Computed values

According to HSE, tetragonal CuGaSnSe4 [I-4, no. 82] has a magnetic moment of 0.00 μB per formula unit.

At the r²SCAN level, Ag2SiSeS2 [Cmc21] shows a magnetic moment per formula unit of 0.00 μB.

At the EV93 level, tetragonal CrPt4 [I4/m, no. 87] (remark: not the ground state) shows a magnetic moment per formula unit of 2.63 μB.

At the r²SCAN level, rhombohedral magnesium cyanamide (MgCN2) [R-3m, no. 166] shows a total spin moment of 0.00 μB/formula unit.

At the r²SCAN level, tetragonal V14MoRh [P4/mmm, no. 123] shows a magnetic moment of 1.58 μB/formula unit.

At the GGA-PBEsol level, tetragonal Co7PtPd6 [P4/mmm, no. 123] (remark: another spin order may be lower) shows a M_tot of 15.53 μB per formula unit.

According to r2SCAN+rVV10, triclinic SbB2CO6 [P1, no. 1] has a total magnetic moment per formula unit of 0.00 μB.

According to r2SCAN+U+rVV10, Cr2SnSe5 [Cmc21] has a total magnetic moment of 0.00 μB per formula unit.

At the r2SCAN+rVV10 level, trigonal InHf2ZrS6 [P-31m, no. 162] shows a magnetic moment of 0.00 μB/formula unit.

According to r²SCAN, TiPd3Pt4 [I4/mmm] has a M_tot of 0.00 μB per formula unit.

According to r2SCAN+rVV10, monoclinic ZrVTe4 [Pc, no. 7] (remark: the magnetic order is undecided) has a total spin moment per formula unit of 2.98 μB.

According to r²SCAN, orthorhombic trimanganese carbide (Mn3C) [Pnma, no. 62] (remark: the magnetic order is undecided) has a net magnetic moment of 2.7 μB/formula unit.